Calculated properties

Compound; Space group; Functional; Computed Eg^dir [eV]
orthorhombic Al1 Ba5 O11 Pt2; Pnma; HSE; 0.78